## NpTl₃Sb₃S₈ in #166
r2SCAN+rVV10 results
absolute value of the spin moment μ_S at the Np site (SOC included): 2.80 μB

## NiGe₂ (nickel digermanide) in #64
DFT-r2SCAN results
optical reflectivity R at 450 nm: 58 %
optical reflectivity R at 550 nm: 58 %
optical reflectivity R at 633 nm: 55 %
optical reflectivity R at 650 nm: 55 %

## SnCoCa in #129
MACE-MPA-0 (machine-learned potential) results
remark: without LO-TO splitting
ω_max(Γ): 209 1/cm

## barite-type europium(II) sulfate
DFT-r2SCAN results
S quadrupolar coupling constant C_Q (absolute value): 0.993 MHz
S NQR frequency ν_NQR (highest line): 0.561 MHz